First-principles data

Ru2PSb (Pmn21) by r2SCAN+D3(BJ) → density of states N(E) averaged over approximately E_F ± 0.4 eV 0.522 states/eV per atom
PtAuCu6 (Fm-3m) by LAK → density of states N(E) averaged over approximately E_F ± 0.4 eV 0.245 states/eV per atom
TiSn2S3Se3 (P3m1) by GGA-PBEsol → density of states N(E) averaged over approximately E_F ± 0.4 eV 0.162 states/eV per atom
AlB2-type ZrB2 (P6/mmm) by r²SCAN → density of states N(E) averaged over approximately E_F ± 0.4 eV 0.094 states/eV per atom
Ir3Cu4Al5 (Cmm2) by GGA-PBEsol → density of states N(E) averaged over approximately E_F ± 0.4 eV 0.389 states/eV per atom
TiTaNbO6 (C2/m), V_Ta^{0} (site 2 of 2), cell size N_atoms = 36 by GGA-PBE → density of states N(E) averaged over approximately E_F ± 0.4 eV 0.189 states/eV per atom
E-phase TiNiSi by GGA-PBEsol → density of states N(E) averaged over approximately E_F ± 0.4 eV 0.529 states/eV per atom
CuO (P42/mmc), N_O, doped with 25% nitrogen by SCAN → density of states N(E) averaged over approximately E_F ± 0.4 eV 0.432 states/eV per atom
TaTiAl2 (P4/mmm), 2 + 2 superlattice by PBE+SOC → density of states N(E) averaged over approximately E_F ± 0.4 eV 0.645 states/eV per atom
SrAs (P-62m), lattice fixed to that of SrP by LDA (remark: doubtful) → density of states N(E) averaged over approximately E_F ± 0.4 eV 0.091 states/eV per atom
NaCl-type HfC by GGA-PBE → density of states N(E) averaged over approximately E_F ± 0.4 eV 0.144 states/eV per atom
L12 LaPd3 (Pm-3m) by LDA → density of states N(E) averaged over approximately E_F ± 0.4 eV 0.307 states/eV per atom
TiS (P-6m2), neutral Ti-on-S antisite, 36-atom cell by GGA-PBEsol → density of states N(E) averaged over approximately E_F ± 0.4 eV 0.479 states/eV per atom
VGe2Sb (P3m1), at 4 GPa by optB88-vdW → density of states N(E) averaged over approximately E_F ± 0.4 eV 0.666 states/eV per atom
fluorite-type AuGa2 by GGA-PBEsol → density of states N(E) averaged over approximately E_F ± 0.4 eV 0.305 states/eV per atom, Drude plasma energy ħω_p averaged over directions 7.641 eV, ρ_0λ averaged over transport directions 10.23 10⁻¹⁶ Ω m²
Ge2SbGaTe5 (P3m1) by GGA-PBE → density of states N(E) averaged over approximately E_F ± 0.4 eV 0.337 states/eV per atom